Simulation summary

triclinic ordered Ta0.5Nb1.5O5 (No. 1) | r2SCAN | conventional cell volume (14 atoms) 168.7 Å³